When CuMgTeF (P4/nmm) is calculated with HSE06 hybrid DFT, the unit cell volume is 134.6 Å³, the number of formula units Z is 2 and the volume per atom is 16.82 Å³. We ran r2SCAN+rVV10 on ordered Hf0.25Zr0.5Ti0.25Si (Pmm2) and found that its unit cell volume is 137.0 Å³ and its number of atoms in the cell is 8. When InSbO2S2 (Cmmm) is calculated with PET-MAD-S 1.6 (machine-learned potential), the unit cell volume is 208.7 Å³ and the number of atoms in the cell is 12. When CoO2 (P-4m2) is calculated with r2SCAN+U+rVV10, the volume of the unit cell is 35.13 Å³, the number of formula units Z is 1 and the volume per atom is 11.71 Å³. We ran r2SCAN meta-GGA on Ag2Cu3 (I4/mmm) and found that its volume of the unit cell is 138.0 Å³, its number of atoms in the cell is 10 and its volume per atom is 13.80 Å³. When In4P3As (Amm2) is calculated with GFN1-xTB (tight binding), the cell volume V is 430.6 Å³ and the number of formula units Z is 2. We ran r2SCAN meta-GGA on ZrNbOs2 (Fm-3m) and found that its unit cell volume is 267.0 Å³ and its number of atoms in the cell is 16. We ran HSE06+D3 on Te2PtS6 (C2/m) and found that its cell volume (Z = 2) is 439.5 Å³ and its volume per atom is 24.42 Å³.